formula & method & remark & result \\
\hline
P63/mmc Sm(0001) on P-6m2 WC(11-20) & r²SCAN+rVV10 & - & ideal work of separation (W$_{sep}$) 3.57 J/m^2; shortest nearest-neighbor distance across the interface 2.33 Å; ΔΦ (film relative to the substrate) -1.52 eV \\
Mo$_2$B(101) covered by Li(110) & r²SCAN+rVV10 & - & separation work 2.41 J/m^2; work of adhesion (capped at twice the metal surface energy) 1.10 J/m^2; θ$_c$ 0 degrees; equilibrium interfacial distance d$_0$ 1.69 Å \\
hexagonal Tm(10-10)/cubic ZnS(110) junction, fit 2 & r²SCAN+rVV10 & this method failed a lab check: work of separation & ideal work of separation (W$_{sep}$) 2.09 J/m^2 \\
Fm-3m SrO(100) on F-43m CdS(100) & r²SCAN+rVV10 & - & ideal work of separation (W$_{sep}$) 0.808 J/m^2; shortest nearest-neighbor distance across the interface 2.19 Å; potential step due to the interface dipole -1.78 eV \\
tetragonal PbClF(001)/cubic CdTe(100) junction & r²SCAN+rVV10 & - & ideal work of separation (W$_{sep}$) 0.223 J/m^2; shortest nearest-neighbor distance across the interface 3.02 Å; potential step due to the interface dipole -0.0739 eV \\
cubic SrO(100)/orthorhombic BiInO$_3$(110) junction & r²SCAN+rVV10 & - & ideal work of separation (W$_{sep}$) 0.88 J/m^2; shortest nearest-neighbor distance across the interface 2.19 Å; potential step due to the interface dipole -1.04 eV \\
W(110) (Im-3m)/hexagonal WS$_2$(0001) junction & r²SCAN+rVV10 & this method failed a lab check: work of separation & ideal work of separation (W$_{sep}$) 1.34 J/m^2 \\
cubic Al(110)/tetragonal CsN$_3$(100) junction & r²SCAN+rVV10 & this method failed a lab check: work of separation & ideal work of separation (W$_{sep}$) 0.436 J/m^2 \\
orthorhombic CaTiO$_3$(010)/cubic LaAlO$_3$(100) junction, fit 3 & r²SCAN+rVV10 & - & ideal work of separation (W$_{sep}$) 3.04 J/m^2; shortest nearest-neighbor distance across the interface 1.81 Å; potential step due to the interface dipole -1.67 eV \\
tetragonal In(101)/cubic FeCo(110) junction, fit 2 & r²SCAN+rVV10 & - & ideal work of separation (W$_{sep}$) 2.50 J/m^2; shortest nearest-neighbor distance across the interface 2.52 Å; ΔΦ (film relative to the substrate) -0.980 eV \\
tetragonal KInTe$_2$(100)/cubic InP(111)B junction & r²SCAN+rVV10 & - & ideal work of separation (W$_{sep}$) 0.479 J/m^2; shortest nearest-neighbor distance across the interface 2.48 Å; potential step due to the interface dipole -0.421 eV \\
P-3m1 SnS2(0001) on Fm-3m KBr(100) & r²SCAN+rVV10 & - & ideal work of separation (W$_{sep}$) 0.210 J/m^2; shortest nearest-neighbor distance across the interface 3.57 Å; potential step due to the interface dipole 0.192 eV \\